DFT results

crystal, symmetry, case, method, remark, result
Zn3Ga2Se6, R3, -, hybrid DFT (HSE06), -, high-frequency dielectric constant 6.17; refractive index n 2.48; optical birefringence 0.036; below-gap reflectance 0.181; electronic polarizability 39.8 Å³ per formula unit
monoclinic C₃H₆ClNO, P2₁/c, -, r2SCAN+rVV10, -, energy above hull (E_hull) 199 meV/atom; cohesive energy of the solid 4.26 eV per atom; ρ_calc 1.52 g/cc
orthorhombic Cu₂HgGeSe₂S₂, Fmm2, -, r2SCAN shifted to the HSE06 gap, -, refractive index n (λ → ∞) 3.18; high-frequency dielectric constant 10.1; index of refraction at 589 nm 3.50; birefringence in the long-wavelength limit 0.137; 589 nm birefringence 0.232; threshold energy for direct absorption of 1 per micrometer 0.87 eV
rhombohedral RbPt₂Se₃, R3̄m, -, r2SCAN+rVV10, -, energy above hull (E_hull) 0.0 meV/atom; cohesive energy of the solid 4.26 eV per atom; ρ_calc 7.52 g/cc; E_form (SOC) -0.705 eV per atom
tetragonal PdAg₅Au₄, P4/mmm, -, DFT (r2SCAN), -, average Bader volume of Pd 16.6 Å³; average Bader volume of Ag 15.7 Å³; average Bader volume of Au 18.9 Å³
CsAgTe2, C2/m, -, r2SCAN+rVV10 shifted to the HSE06 gap, -, refractive index n for 589 nm light polarised normal to (001) 2.32; refractive index nb at 589 nm 2.74; refractive index na at 589 nm 3.54
amorphous Si56Al44 oxide, -, -, r2SCAN with HSE06's shift, a learned potential made the glass, calculated Eg (Tauc) 6.464 eV; index of refraction at 633 nm 1.535
triclinic ZnGa₃ON₃, P1, "N vacancy, 1a site (0.15, 0.33, 0.44), in equilibrium with the host's decomposition products", r2SCAN with HSE06 band edges, further charges may be stable, "defect formation energy ΔHD,q (q = +3, EF = EV) -0.65 eV; defect formation energy ΔHD,q (q = +2, EF = EV) -0.23 eV; defect formation energy ΔHD,q (q = +1, EF = EV) 0.04 eV; defect formation energy ΔHD,q (q = 0, EF = EV) 2.58 eV; defect formation energy ΔHD,q (q = -1, EF = EV) 5.53 eV"